Simulation summary

r2SCAN predicts that Mg2CoIrGe2 in Ibam, orthorhombic has a magnetic moment of 0.00 μB/formula unit.

r2SCAN gives GaAl6Sb7 in P63, hexagonal a magnetic moment of 0.00 μB/formula unit.

r2SCAN+rVV10 predicts that FeTaTe3 in P21/m, monoclinic has a magnetic moment of 0.00 μB/formula unit.

r2SCAN gives Eu6NpO12 in R-3 a magnetic moment of 37.00 μB/formula unit.